DFT results

crystal  space group  functional  valence-band separation Ev1 − Ev2 [eV]
low-temperature Tl3PbBr5  -  r2SCAN+rVV10  0.00
Rb6AuH2Cl3  C2/m, No. 12  r2SCAN+rVV10  0.00
Ba3W2O9  R-3m  DFT-r2SCAN  0.00
Na3Pm3HfS8  R-3m  r2SCAN+rVV10  0.00
KBe2(BO3)F2  R-3c, No. 167  DFT-r2SCAN  0.00
Rb2K3Br5  C2/m, No. 12  r2SCAN+rVV10  0.00
Tl2Cd2UO6  C2/m, No. 12  DFT-r2SCAN  0.62
AgAlO2  Pna21  DFT-r2SCAN  0.00
K2PdH2F8  P21/c, No. 14  DFT-r2SCAN  0.00
K2Pt(IO3)6  R-3, No. 148  DFT-r2SCAN  0.00
AlSiAsSe  P3m1  r2SCAN+rVV10  0.88
Bi2SbS4Cl  C2/m, No. 12  r2SCAN+rVV10  1.43
SrCaCdO2Cl2  Cm, No. 8  DFT-r2SCAN  0.06
Ca3ZnGe5O14  P321, No. 150  DFT-r2SCAN  0.00
La2PtO2  I4/mmm, No. 139  DFT-r2SCAN  0.18
Cu4ZrTe4  I-42m, No. 121  r2SCAN+rVV10  0.00
Cs2Na3Cl5  Immm, No. 71  r2SCAN+rVV10  0.00
SrInGaF6  P312, No. 149  DFT-r2SCAN  2.70
Ca5Al2P6  Pbam, No. 55  DFT-r2SCAN  0.00
Ba3PtS2  Immm, No. 71  r2SCAN+rVV10  0.15
Rb2TiCl2F4  C2/m  DFT-r2SCAN  0.01
Na3PaO4  Cmmm, No. 65  DFT-r2SCAN  0.67
Fr2SiP2  Ibam, No. 72  r2SCAN+rVV10  0.73
Al2SbSe4  P4/nnc  r2SCAN+rVV10  0.00